Ni7GeSi2 [I4/mmm] by HSE → calculated Eg 0.00 eV
Pt₂CoSc₃ [#65] by r²SCAN → worst-axis resistivity scaling figure of merit ρ0 × λ 13.4 ×10⁻¹⁶ Ω m², charge-current spin polarization Pj 26 %
La₂O₄ [#38] by r²SCAN → shear elastic modulus 47.8 GPa, E-modulus 124 GPa, Poisson coefficient 0.30, calculated density 6.11 g/cc, bulk modulus 102 GPa, universal elastic anisotropy (AU) 0.40
TaAuTe₅ [#63] by r2SCAN+rVV10 → electric field gradient Vzz at Ta -11.9 ×10²¹ V/m², tantalum electric field gradient (EFG) asymmetry parameter 0.27, magnitude of the Ta quadrupole coupling constant 912 MHz, Ta NQR frequency ν_NQR (highest line) 194 MHz
HfZrBa₂O₆ [#123] by GW (G₀W₀@PBEsol) → calculated Eg 4.91 eV
alpha-quartz BeF2 [P3121] by HSE → calculated Eg 10.91 eV
wurtzite cobaltous oxide by r2SCAN+U → shear elastic modulus 35 GPa, E-modulus 96 GPa [measured: CoO (Fm-3m): Young's modulus = 170 GPa (before the drop near the Néel temperature); CoO (cubic, Fm-3m): shear modulus = 71.3 GPa (single crystal, 298 K, Hill average from single-crystal moduli)]
TiCe₂Ca₃As₆ [#12] by r²SCAN → mean Bader basin volume V_Bader of Ca 14.2 Å^3, mean Bader basin volume V_Bader of Ce 20.1 Å^3, mean Bader basin volume V_Bader of Ti 11.4 Å^3, mean Bader basin volume V_Bader of As 33.9 Å^3
Ga₃RhCo₂Zr₃ [#189] by r²SCAN → free-carrier plasma energy without interband screening 2.75 eV, unscreened plasma energy (minimum over polarisation directions) 2.31 eV, lowest-energy plasmon 17.08 eV, solar absorptance of an opaque sample 48 %, visible transmittance T_vis at a film thickness of 10 nm 16 %, hyperbolic window width 0.00 eV
orthorhombic Mo₂C(101)/orthorhombic MoO₃(100) stack by r2SCAN+rVV10 → shortest interfacial contact distance 1.94 Å, dipole potential step across the interface -2.51 eV
PtPbF₆ [#148] by r2SCAN+rVV10 → calculated Eg 2.63 eV
AlPtCaBa [#160] by r2SCAN+rVV10 → shear elastic modulus 5.3 GPa, E-modulus 14.8 GPa, Poisson coefficient 0.40, calculated density 5.07 g/cc, bulk modulus 23.9 GPa, universal elastic anisotropy (AU) 7.9